DFT results

tetragonal InGaSb2(100) [zincblende (110)] grown on tetragonal HgCdTe2(112) [zincblende (110)], lattice match 4; r2SCAN+rVV10; W_sep 0.90 J/m²; minimum film–substrate interatomic distance 2.69 Å; interface dipole barrier -0.08 eV